Computed values

orthorhombic La₅In₂Bi₂ (Cmce, No. 64) was studied in r2SCAN+rVV10, where its net moment equals 0.11 μB/atom.